Calculated properties

PBEsol run on Sr3BaHF7 (No. 38) finished: cell volume = 403.8 Å³, number of formula units Z = 2, volume per atom = 16.83 Å³
revTPSS run on full-Heusler Co2FeGa finished: cell volume (16 atoms) = 179.0 Å³, volume per atom = 11.19 Å³
SevenNet-0 (machine-learned potential) run on t-zirconium oxide finished: cell volume = 70.50 Å³, number of atoms in the cell = 6
PBE+D3(BJ) run on CdBr2 (P-4m2) finished: cell volume = 99.78 Å³, number of formula units Z = 1
r2SCAN+rVV10 run on BaAl2Te2Se2 (No. 66) finished: cell volume (Z = 4) = 903.0 Å³, volume per atom = 32.25 Å³
WC run on Mo3Ag (No. 223) finished: cell volume (Z = 2) = 125.3 Å³
MS0 run on Nb2SiC (No. 194) finished: cell volume (Z = 2) = 110.5 Å³
r2SCAN+D3 run on NASICON-type RbTi2(PO4)3 finished: cell volume (hexagonal axes) = 1412 Å³, number of atoms in the cell = 108
r²SCAN run on CaAsP (No. 9) finished: cell volume (12 atoms) = 274.4 Å³
r²SCAN run on LiCaPb (No. 187) finished: cell volume (9 atoms) = 232.2 Å³
PBEsol run on Y2MnCuSi4 (Amm2) finished: cell volume = 264.3 Å³, number of atoms in the cell = 16, volume per atom = 16.52 Å³
r2SCAN+rVV10 run on SiP2 (P-42m) finished: cell volume = 382.6 Å³, number of formula units Z = 7
optB88-vdW run on HfTi2N3 (I4/mmm) finished: cell volume = 125.0 Å³, number of formula units Z = 2
GFN1-xTB (tight binding) run on ordered GaP0.6As0.4 (No. 160) finished: cell volume (hexagonal axes, 30 atoms) = 691.5 Å³
PET-OMat-S+D3(BJ) (machine-learned potential) run on tricalcium diarsenide (No. 194) finished: cell volume (Z = 2) = 320.0 Å³
r²SCAN run on antifluorite K2O (Fm-3m) finished: cell volume (Z = 4) = 257.7 Å³
SG4 run on AlZn (No. 141) finished: cell volume = 122.8 Å³, number of formula units Z = 4
PBEsol run on Y2ScAlN4 (No. 47) finished: cell volume = 98.91 Å³, number of formula units Z = 1, volume per atom = 12.36 Å³
HSE06 run on LaNi3Zn2 (No. 65) finished: cell volume (Z = 2) = 185.6 Å³
MACE-MPA-0 (machine-learned potential) run on BaCu2Si (No. 59) finished: cell volume = 175.9 Å³, number of formula units Z = 2, volume per atom = 21.98 Å³
PET-MAD-S 1.6 (machine-learned potential) run on Fr2NiH4 (No. 139) finished: cell volume = 355.1 Å³, number of atoms in the cell = 14
PBEsol run on yttrium oxide fluoride (No. 129) finished: cell volume = 68.64 Å³, number of atoms in the cell = 6
PBEsol run on CrCo4Rh4 (No. 8) (remark: doubtful) finished: cell volume (Z = 2) = 214.8 Å³
r2SCAN+U run on NiTeO2 (No. 1) finished: cell volume = 132.9 Å³, number of formula units Z = 2
MS2 run on NbCu2 (No. 139) finished: cell volume = 81.08 Å³, number of atoms in the cell = 6
r²SCAN run on ordered Mg0.4Zn0.6O (No. 5) finished: cell volume = 236.0 Å³, number of atoms in the cell = 20, volume per atom = 11.80 Å³
LAK run on Ni5TlAs (No. 123) finished: cell volume (7 atoms) = 96.75 Å³, volume per atom = 13.82 Å³
BLYP run on MgTaRh2 (No. 225) finished: cell volume (16 atoms) = 259.2 Å³
r2SCAN+U run on Mn3O5 (No. 15) finished: cell volume (32 atoms) = 327.4 Å³
r²SCAN run on Al4AsP3 (P-43m) finished: cell volume = 169.1 Å³, number of formula units Z = 1, volume per atom = 21.14 Å³
LDA run on YGe2SbTe5 (P3m1) finished: cell volume = 254.3 Å³, number of formula units Z = 1, volume per atom = 28.25 Å³
PET-MAD-S 1.6 (machine-learned potential) run on Sr3IrN3 (No. 176) finished: cell volume = 269.6 Å³, number of atoms in the cell = 14, volume per atom = 19.26 Å³